{"formula": "Ca1 Cr1 La1 O6 Ti1", "sg": "Pc", "xc": "r²SCAN+U", "net magnetic moment [μB/formula unit]": 0.00}
{"formula": "Au1 Cs1 F6 Ni1", "sg": "I-4m2", "xc": "r²SCAN+U", "M_tot [μB per formula unit]": 0.00}
{"formula": "C8 Cl2 Ta5 Ti4", "sg": "P3m1", "xc": "r²SCAN+rVV10", "net magnetic moment [μB/formula unit]": 0.00}
{"formula": "hexagonal Ni2P", "xc": "DFT (r2SCAN)", "total spin moment [μB per formula unit]": 0.00}
{"formula": "H8 Na6 Rh1", "sg": "Fm-3m", "xc": "DFT (r2SCAN)", "net moment per formula unit [μB]": 0.00}
{"formula": "Hf1 Rb2 S3", "sg": "P6_3/mcm", "xc": "r²SCAN+rVV10", "magnetic moment [μB/formula unit]": 0.00}
{"formula": "Co1 Ni4 Pt2", "sg": "C2/m", "xc": "hybrid DFT (HSE06)", "remark": "another spin order may be lower", "net magnetic moment [μB/formula unit]": 6.49}
{"formula": "AcCuTe2", "sg": "P21/c", "xc": "DFT (r2SCAN)", "net moment per formula unit [μB]": 0.00}
{"formula": "LaSnO2Cl", "sg": "I4mm", "xc": "DFT (r2SCAN)", "total spin moment per formula unit [μB]": 0.00}
{"formula": "AgAlTe2", "sg": "I-42d", "xc": "HSE06+D3", "net moment per formula unit [μB]": 0.00}
{"formula": "Fe3 Ni2", "sg": "C2/m", "xc": "optB86b-vdW", "net moment per formula unit [μB]": 8.60}
{"formula": "La7 O48 Ru1 Sb8 Ti8", "sg": "C2", "xc": "DFT-PBEsol", "remark": "the magnetic order is undecided", "M_tot [μB per formula unit]": 1.00}
{"formula": "Cr3 Ni1 O6", "sg": "P1", "xc": "r²SCAN+U", "net moment [μB/formula unit]": 6.0}
{"formula": "Cu1 N2 S2 Zr2", "sg": "P2/m", "xc": "DFT (r2SCAN)", "magnetic moment per formula unit [μB]": 0.00}
{"formula": "Cu2 S3 Se1 Si1 Zn1", "sg": "Pc", "xc": "hybrid DFT (HSE06)", "magnetic moment [μB/formula unit]": 0.00}
{"formula": "Al1 C1 Ti3", "sg": "Pm-3m", "xc": "DFT-PBE", "magnetic moment [μB/formula unit]": 0.00}
{"formula": "Cl15 Li31 Mn1 O8 Se1", "sg": "P4mm", "xc": "PBE0", "remark": "the magnetic order is undecided", "net moment [μB/formula unit]": 5.00}
{"formula": "LiTl2ScF6", "sg": "P-3m1", "xc": "DFT (r2SCAN)", "total spin moment [μB/formula unit]": 0.00}
{"formula": "La1 Ru4 Th3", "sg": "P2_1/m", "xc": "DFT (r2SCAN)", "magnetic moment [μB per formula unit]": 0.00}
{"formula": "B2 Co4 Ta1 W1", "sg": "P2_1/m", "xc": "DFT (r2SCAN)", "total spin moment [μB per formula unit]": 0.00}
{"formula": "Bi1 Pb1 Sb1 Zn1", "sg": "R3m", "xc": "r²SCAN+rVV10", "magnetic moment per formula unit [μB]": 0.00}
{"formula": "O5 Ti1 U1", "sg": "P222_1", "xc": "r²SCAN+rVV10", "total magnetic moment [μB/formula unit]": 0.00}
{"formula": "Mn1 Si2 Ti1", "sg": "Pmn2_1", "xc": "PW91", "remark": "another spin order may be lower", "total spin moment [μB per formula unit]": 0.91}
{"formula": "Mg5Mn2O8", "sg": "Immm", "xc": "PBE+U", "total magnetic moment [μB/formula unit]": 0.00}